First-principles data

SiTeSe [P2₁/m] by rev-vdW-DF2 => cell volume 150.8 Å³, number of atoms in the cell 6
SnGe₄Si₇ [P3m1] by DFT (PBEsol) => cell volume (12 atoms) 262.7 Å³
Ag₂CuIn [I4/mmm] by r²SCAN+rVV10 => cell volume 132.8 Å³, number of atoms in the cell 8
La4IrCu [P21/m] by r2SCAN meta-GGA => cell volume 356.9 Å³, number of formula units Z 2
LaSc3O6 [R3] by r²SCAN+D3(BJ)-ATM => cell volume (hexagonal axes, 30 atoms) 378.3 Å³, volume per atom 12.61 Å³
Sc₄SiGeSe₂ [P2/m] by MACE-MPA-0 (machine-learned potential) => cell volume (8 atoms) 165.4 Å³, volume per atom 20.68 Å³
CsKLiInCl₆ [P3m1] by DFT (PBEsol) => cell volume (10 atoms) 273.3 Å³
K₂MgU₂Te₆ [C2/m] by r²SCAN+rVV10 => cell volume 817.5 Å³, number of formula units Z 2
YSb₃S₆ [P2₁/m] by r²SCAN+rVV10 => cell volume (Z = 2) 488.0 Å³
AgCd₂AlS₄ [Pmn2₁] by MACE-MPA-0 (machine-learned potential) => cell volume (16 atoms) 385.3 Å³, volume per atom 24.08 Å³
zinc metaborate (ZnB₂O₄) [C2/c] by r2SCAN meta-GGA => cell volume (Z = 4) 224.3 Å³, volume per atom 8.010 Å³
Rb₃BrI₂ [P-3m1] by WC => cell volume 276.9 Å³, number of formula units Z 1
RuFe₅Pt₂ [Cmmm] by DFT (PBE) => cell volume 209.6 Å³, number of formula units Z 2
Nb4Ru5Cu [C2/m] by DFT (PBEsol) => cell volume 299.7 Å³, number of atoms in the cell 20, volume per atom 14.99 Å³
NaZrPO₅ [C2/c] by DFT (PBEsol) => cell volume 411.2 Å³, number of atoms in the cell 32
Sc₂CoSb₂ [Pn-3m] by r2SCAN meta-GGA => cell volume (Z = 2) 221.0 Å³
YScGa₆ [P4/mmm] by DFT (PBEsol) => cell volume 140.7 Å³, number of atoms in the cell 8
cubic sodium bismuthide by PET-OMat-S (machine-learned potential) => cell volume (Z = 4) 458.8 Å³
HfSn₃S₆Se₂ [P3m1] by r²SCAN+rVV10 => cell volume (Z = 1) 285.3 Å³
CaZn₂ [P6₃/mmc] by r2SCAN meta-GGA => cell volume 232.9 Å³, number of atoms in the cell 12
C₁₁H₁₂O₅ [Cc] by r²SCAN+rVV10 => cell volume (Z = 4) 977.8 Å³
RuCo4Cu4 [I4/mmm] by r2SCAN meta-GGA => cell volume 208.2 Å³, number of atoms in the cell 18, volume per atom 11.57 Å³
U2PN2 [I4/mmm] by DFT-LDA (remark: doubtful) => cell volume 140.9 Å³, number of atoms in the cell 10
Al₂TaNbO₈ [Immm] by r2SCAN meta-GGA => cell volume 247.6 Å³, number of formula units Z 2
Mg₃Ti₄N₂ [P6₃/mmc] by r2SCAN meta-GGA => cell volume 276.5 Å³, number of atoms in the cell 18
Hf₂ZrS₂Se₄ [Cm] by PET-MAD-S 1.6+D3(BJ) (machine-learned potential) => cell volume (18 atoms) 438.4 Å³
HfMoN₂ [P-3m1] by r2SCAN meta-GGA => cell volume (Z = 1) 43.61 Å³
LiCdPS₄ [I-4] by r2SCAN meta-GGA => cell volume (14 atoms) 330.0 Å³, volume per atom 23.57 Å³
Cu₇Sn [Fm-3m] by MACE-MPA-0 (machine-learned potential) => cell volume 424.0 Å³, number of atoms in the cell 32
GeSi₂ [P6₂22] by DFT (PBEsol) => cell volume 143.5 Å³, number of atoms in the cell 9, volume per atom 15.94 Å³
SnSiO₄ [P2₁] by SevenNet-0 (machine-learned potential) => cell volume 199.2 Å³, number of atoms in the cell 12
antimony oxybromide (SbOBr) [P4/nmm] by HSEsol => cell volume 119.4 Å³, number of atoms in the cell 6